BN/PtSeTe van der Waals heterostructure by r2SCAN+rVV10 with HSE06 band edges → band offset CBM(top layer) − CBM(bottom layer) 2.53 eV
GaSe/MgPSe<sub>3</sub> van der Waals heterostructure by r2SCAN+rVV10 with HSE06 band edges → band offset CBM(top layer) − CBM(bottom layer) 0.202 eV
WSe2 on Mo0.25W0.75Te2 by r2SCAN+rVV10 with HSE06 band edges → band offset CBM(top layer) − CBM(bottom layer) 0.126 eV
HfSSe/InSe van der Waals heterostructure by r2SCAN+rVV10 with HSE06 band edges → band offset CBM(top layer) − CBM(bottom layer) -0.699 eV
PtTeSe/GaSe van der Waals heterostructure by r2SCAN+rVV10 with HSE06 band edges → band offset CBM(top layer) − CBM(bottom layer) -1.111 eV
BiOCl/GeSe van der Waals heterostructure by r2SCAN+rVV10 with HSE06 band edges → band offset CBM(top layer) − CBM(bottom layer) -1.50 eV
WSe<sub>2</sub>/W<sub>0.25</sub>Mo<sub>0.75</sub>Te<sub>2</sub> van der Waals heterostructure by r2SCAN+rVV10 with HSE06 band edges → band offset CBM(top layer) − CBM(bottom layer) 0.191 eV
WTeS/SnSe<sub>2</sub> van der Waals heterostructure by r2SCAN+rVV10 with HSE06 band edges → band offset CBM(top layer) − CBM(bottom layer) 0.641 eV
SnSe2 on PtTe2 by r2SCAN+rVV10 with HSE06 band edges (remark: unreliable, as it has next to no gap) → band offset CBM(top layer) − CBM(bottom layer) -0.758 eV
PtTeS/WS<sub>2</sub> van der Waals heterostructure by r2SCAN+rVV10 with HSE06 band edges → band offset CBM(top layer) − CBM(bottom layer) -1.415 eV
ZrSeS/MoTeSe van der Waals heterostructure by r2SCAN+rVV10 with HSE06 band edges → band offset CBM(top layer) − CBM(bottom layer) -0.657 eV
W<sub>0.5</sub>Mo<sub>0.5</sub>Se<sub>2</sub>/HfSe<sub>2</sub> van der Waals heterostructure by r2SCAN+rVV10 with HSE06 band edges → band offset CBM(top layer) − CBM(bottom layer) 1.038 eV
MoS<sub>2</sub>/BiI<sub>3</sub> van der Waals heterostructure by r2SCAN+rVV10 with HSE06 band edges → band offset CBM(top layer) − CBM(bottom layer) 0.491 eV